Crystal  Symmetry  Method  Result
monoclinic C9H11N3O2S  Cc, no. 9  r2SCAN+rVV10  energy above hull (E_hull) 220 meV/atom; E_coh per atom 4.73 eV per atom; density 1.58 g/cm3
Cs6PbI8  R-3  r2SCAN+rVV10  energy above hull (E_hull) 35 meV/atom; E_coh per atom 2.86 eV per atom; density 4.31 g/cm3; formation enthalpy with spin-orbit coupling -1.537 eV per atom
orthorhombic Cd4OS3  Pmn2_1, no. 31  r2SCAN meta-GGA  energy above hull (E_hull) 37 meV/atom; E_coh per atom 2.88 eV per atom; density 5.13 g/cm3
Cs4InCl5  I4  r2SCAN+rVV10  energy above hull (E_hull) 63 meV/atom; E_coh per atom 3.27 eV per atom; density 3.55 g/cm3
monoclinic TaSrO2N  Pc, no. 7  r2SCAN meta-GGA  energy above hull (E_hull) 0.0 meV/atom; E_coh per atom 6.72 eV per atom; density 7.93 g/cm3; formation enthalpy with spin-orbit coupling -2.673 eV per atom
rhombohedral Na3TlN4O12  R32, no. 155  r2SCAN meta-GGA  energy above hull (E_hull) 17 meV/atom; E_coh per atom 3.81 eV per atom; density 3.15 g/cm3; formation enthalpy with spin-orbit coupling -0.873 eV per atom
orthorhombic Nb3NaO8  Ibam, no. 72  r2SCAN meta-GGA  energy above hull (E_hull) 13 meV/atom; E_coh per atom 6.43 eV per atom; density 5.33 g/cm3
orthorhombic ReNaCsH9  Pnma, no. 62  r2SCAN meta-GGA  energy above hull (E_hull) 0.0 meV/atom; E_coh per atom 2.84 eV per atom; density 4.07 g/cm3; formation enthalpy with spin-orbit coupling -0.304 eV per atom